Simulation summary

With HSE06, we obtain for Ba3U2NpO9 in C2/m a calculated least direct gap of 2.19 eV.

Calculations on K3EuF7 in Cm, monoclinic with HSE06 yield a calculated least direct gap of 1.22 eV.